{"compound": "hexagonal scandium tantalum boride (ScTaB4)", "space_group": "P6/mmm, No. 191", "method": "rev-vdW-DF2", "cell volume (6 atoms) [Å³]": 56.53}
{"compound": "orthorhombic WMoTe2S2", "space_group": "Pmn21, No. 31", "method": "r2SCAN+rVV10", "cell volume V [Å³]": 261.8, "number of formula units Z": 2}
{"compound": "tetragonal intermetallic MgVRu2", "space_group": "P4/mmm, No. 123", "method": "r2SCAN meta-GGA", "unit cell volume [Å³]": 56.28, "number of formula units Z": 1, "volume per atom [Å³]": 14.07}
{"compound": "Ta7Nb2Pb2", "space_group": "I4/mmm", "method": "r2SCAN meta-GGA", "cell volume (Z = 2) [Å³]": 448.4, "volume per atom [Å³]": 20.38}
{"compound": "orthorhombic intermetallic TiNi2", "space_group": "Cmcm, No. 63", "method": "MACE-MPA-0 (machine-learned potential)", "conventional cell volume (Z = 4) [Å³]": 149.0}
{"compound": "cotunnite (PbCl2)", "space_group": "Pnma", "method": "rev-vdW-DF2", "volume of the conventional unit cell (12 atoms) [Å³]": 314.2}
{"compound": "tetragonal barium cerium zirconium oxide (Ba2CeZrO6)", "space_group": "P4/mmm, No. 123", "method": "DFT (PBEsol)", "unit cell volume (Z = 1) [Å³]": 159.7}
{"compound": "HfRhP", "space_group": "Pnma", "method": "DFT (PBEsol)", "cell volume V [Å³]": 176.2, "number of formula units Z": 4, "volume per atom [Å³]": 14.68}
{"compound": "tetragonal intermetallic Ti6RhCu", "space_group": "I4/mmm, No. 139", "method": "DFT (PBEsol)", "unit-cell volume [Å³]": 244.8, "number of formula units Z": 2}
{"compound": "Nb3Pd", "space_group": "Cmmm", "method": "PET-OMat-S (machine-learned potential)", "cell volume [Å³]": 139.8, "number of atoms in the cell": 8, "volume per atom [Å³]": 17.48}
{"compound": "trigonal titanium vanadium lead germanide (TiV3Pb2Ge2)", "space_group": "P3m1, No. 156", "method": "r2SCAN+rVV10", "unit-cell volume [Å³]": 150.3, "number of atoms in the cell": 8}
{"compound": "monoclinic CaBiMgTaO6", "space_group": "P21, No. 4", "method": "r2SCAN meta-GGA", "cell volume (20 atoms) [Å³]": 244.0, "volume per atom [Å³]": 12.20}
{"compound": "trigonal MnBr2 (manganous bromide)", "space_group": "P-3m1, No. 164", "method": "PBE0", "cell volume [Å³]": 94.02, "number of formula units Z": 1}
{"compound": "rhombohedral potassium silver fluoride (KAgF6)", "space_group": "R-3m, No. 166", "method": "r2SCAN+D4", "cell volume V (hexagonal axes, 24 atoms) [Å³]": 350.1}
{"compound": "Mg3Zn2O5", "space_group": "C2/m", "method": "DFT (PBEsol)", "cell volume V [Å³]": 189.9, "number of atoms in the cell": 20, "volume per atom [Å³]": 9.496}
{"compound": "NaBeAsO4", "space_group": "Pc", "method": "r2SCAN meta-GGA", "unit cell volume (14 atoms) [Å³]": 169.3, "volume per atom [Å³]": 12.09}